{"formula": "AgBiF₄ (0 0 1) surface", "sg": "No. 123", "case": "top layer half a layer of Ag, then 2 F, from the bulk band edges", "xc": "r2SCAN meta-GGA", "surface ionization energy [eV]": 4.94}
{"formula": "Mg₂SeTe (112̄0) surface", "sg": "No. 160", "case": "6.6 Å film", "xc": "DFT (PBEsol)", "surface ionization energy [eV]": 5.74}
{"formula": "beta-calcium tetraborate (0 1 0) surface", "case": "top layer 2 O, then CaB₂, from the bulk band edges", "xc": "HSE06 hybrid DFT", "surface ionization energy [eV]": 8.24}
{"formula": "Li₂SeO₄·H₂O (0 0 1) surface", "sg": "No. 4", "case": "top layer H, then O, from the bulk band edges", "xc": "HSE06 hybrid DFT", "surface ionization energy [eV]": 8.77}
{"formula": "tetragonal barium dioxide (1 0 5) surface", "case": "top layer half a layer of BaO₂, then BaO₂, from the bulk band edges", "xc": "r2SCAN meta-GGA", "surface ionization energy [eV]": 3.89}
{"formula": "AgBi2F12", "sg": "P-1", "case": "(101) surface, ending in F over F and F, from the bulk band edges", "xc": "r²SCAN+rVV10", "surface ionization energy [eV]": 9.52}
{"formula": "perovskite strontium tantalum oxynitride (1 1 0) surface", "sg": "No. 140", "case": "top layer Sr₂O₂, then O, from the bulk band edges", "xc": "r2SCAN meta-GGA", "surface ionization energy [eV]": 2.10}
{"formula": "CsClF₆ (112̄0) surface", "sg": "No. 148", "case": "3.9 Å film", "xc": "DFT-LDA", "surface ionization energy [eV]": 8.29}
{"formula": "strontium dialuminate (SrAl₄O₇)", "sg": "No. 15", "case": "(1 0 0) surface, top layer half a layer of SrO, then AlO₂, from the bulk band edges", "xc": "HSE06 hybrid DFT", "surface ionization energy [eV]": 6.20}
{"formula": "Hg₃S₂Se (0 1 0) surface", "sg": "No. 9", "case": "6.3 Å film", "xc": "HSE06 hybrid DFT", "surface ionization energy [eV]": 5.98}
{"formula": "Mg₂ZnSeS₂ (1 0 0) surface", "sg": "No. 36", "case": "top layer ZnSe, then S, from the bulk band edges", "xc": "HSE06 hybrid DFT", "surface ionization energy [eV]": 7.20}
{"formula": "SrSc₂Te₄ (1 0 0) surface", "sg": "No. 62", "xc": "r2SCAN meta-GGA", "surface ionization energy [eV]": 4.58}
{"formula": "Na₂Pr₄O₂Cl₉ (1 0 0) surface", "sg": "No. 11", "case": "top layer 4 Cl, then 2 Na, from the bulk band edges", "xc": "r2SCAN meta-GGA", "remark": "4f levels left out", "surface ionization energy [eV]": 3.23}
{"formula": "BaHgAsF (1 0 0) surface", "sg": "No. 129", "case": "8.9 Å film", "xc": "HSE06 hybrid DFT", "surface ionization energy [eV]": 3.72}
{"formula": "InGeS₃ (0001) surface", "sg": "No. 162", "case": "top layer 3 S, then Ge, from the bulk band edges", "xc": "HSE06 hybrid DFT", "surface ionization energy [eV]": 6.63}
{"formula": "AgCd₂GaTe₄ (1 0 2) surface", "sg": "No. 121", "xc": "r²SCAN+rVV10", "surface ionization energy [eV]": 5.35}
{"formula": "Sc₃BiS₆ (0 1 0) surface", "sg": "No. 11", "case": "7.5 Å film", "xc": "DFT (PBEsol)", "surface ionization energy [eV]": 5.77}
{"formula": "Ba4CaTe5", "case": "(11-20) film, about 10 Å thick ({110} on the underlying cubic axes), with Sr for the outermost Ba", "xc": "DFT-LDA", "ionization energy [eV]": 4.33}
{"formula": "LiCl·H2O", "sg": "Pmma", "case": "(011) surface", "xc": "r²SCAN+rVV10", "surface ionization energy [eV]": 6.68}
{"formula": "Ag₂CuPSe₄ (0 0 1) surface", "sg": "No. 82", "case": "top layer Ag (out of AgCu), then 2 Se, from the bulk band edges", "xc": "HSE06 hybrid DFT", "surface ionization energy [eV]": 5.34}
{"formula": "calcite-type zinc(II) carbonate (101̄7) surface", "case": "top layer half a layer of ZnO₂, then CO and ZnO₂, from the bulk band edges", "xc": "HSE06 hybrid DFT", "surface ionization energy [eV]": 8.27}
{"formula": "gallium monoselenide (GaSe)", "case": "2D slab, two layers, turned 180°, Se over Se", "xc": "r²SCAN+D3(BJ)", "ionization energy [eV]": 5.80}
{"formula": "SrAu₂SiSe₄ (0 1 0) surface", "sg": "No. 23", "case": "7.7 Å film", "xc": "r2SCAN meta-GGA", "surface ionization energy [eV]": 5.69}
{"formula": "AgSbSO₂F₆ (0 1 0) surface", "sg": "No. 14", "case": "top layer O (out of SO), then F, O, S (out of SO), 2 F, Ag (out of AgSb), Sb (out of AgSb), 2 F, O (out of SO), F, F, F, O, S (out of SO) and 2 F, from the bulk band edges", "xc": "r2SCAN meta-GGA", "surface ionization energy [eV]": 8.37}
{"formula": "CdZn₄Te₄Se (0 1 0) surface", "sg": "No. 44", "case": "top layer Te, then Zn and Zn, from the bulk band edges", "xc": "HSE06 hybrid DFT", "surface ionization energy [eV]": 5.71}
{"formula": "ZrBrCl", "sg": "No. 160", "case": "2D slab, 1 layer", "xc": "BEEF-vdW", "remark": "doubtful", "surface ionization energy [eV]": 4.47}
{"formula": "C2A (Ca₂Al₂O₅)", "sg": "No. 55", "case": "(0 1 0) surface", "xc": "r2SCAN meta-GGA", "surface ionization energy [eV]": 5.03}
{"formula": "ScFe₂Si₂ (1 1 0) surface", "sg": "No. 57", "case": "top layer Si, then Fe, from the bulk band edges", "xc": "r2SCAN meta-GGA", "surface ionization energy [eV]": 3.76}
{"formula": "Sr₂SbBr (1 0 1) surface", "sg": "No. 141", "case": "17.5 Å film", "xc": "r²SCAN+D4+SOC", "surface ionization energy [eV]": 2.95}
{"formula": "LiScS₂ (101̄1) surface", "sg": "No. 166", "case": "top layer half a layer of Li, then S, from the bulk band edges", "xc": "HSE06 hybrid DFT", "surface ionization energy [eV]": 6.02}
{"formula": "cubic BaSnO3", "sg": "Pm-3m", "case": "(110) surface, ending in half a plane of O over BaSnO, from the bulk band edges", "measured": "BaSnO3 (Pm-3m): surface ionisation energy 7.01 eV", "xc": "HSE06 hybrid DFT", "surface ionization energy [eV]": 7.54}
{"formula": "BaCaPb (1 0 1) surface", "sg": "No. 129", "case": "17.8 Å film", "xc": "r2SCAN meta-GGA", "surface ionization energy [eV]": 3.78}